[DFT (r2SCAN)] Ta2AuAl3 (P6_3/mmc, #194): average interband ε₂ between 800 and 2500 nm = 36
[DFT (r2SCAN)] LaCrSe3 (Pnma, #62), (1 0 1) facet, top layer Se, then La: surface energy = 0.65 J m-2